According to r2SCAN+rVV10, the cubic Xe(110)/monoclinic As₂Te₃(201) interface has an interfacial work of separation of 0.119 J/m², a smallest cross-interface atomic separation of 3.90 Å and a dipole potential step across the interface of -0.127 eV.
At the DFT-PBEsol level, lithium palladium copper hydride (Li₂PdCuH₆) in #225 shows a magnetic moment per atom of 0.00 μB/atom.